First-principles data

Calculations on CrGe [No. 198] (+1.5% (001) biaxial strain) with rev-vdW-DF2+SOC yield a net magnetization of 0.51 μB per atom.
With r2SCAN, we obtain for Na2Sr2Nb6W3Te3O36 [No. 164] a net magnetization of 0.00 μB per atom.
Calculations on CrTiSe4 [P2/m] with r2SCAN+rVV10 yield a net magnetization of 0.41 μB per atom.
With r2SCAN+rVV10, we obtain for Cs2NaGdI6 [No. 225] a net magnetization of 0.70 μB per atom.
Calculations on MnTiO3 [No. 2] with r2SCAN+U yield a net magnetization of 0.00 μB per atom.
Calculations on C32H28Cl2CuN4 [No. 2] with r2SCAN+rVV10 yield a net magnetization of 0.01 μB per atom.
With PBEsol, we obtain for Cu3Au-type VPt3 (+3% (001) biaxial strain) a net magnetization of 0.32 μB per atom. Experiment gives unstrained VPt3 (Cu3Au type, Pm-3m) a saturation moment per atom of 0.0253 μB (atomically ordered).
Calculations on the PdNi4Cu4 (110) surface [No. 139] (film 10.7 angstroms in thickness) with PBEsol yield a net magnetization of 0.18 μB per atom.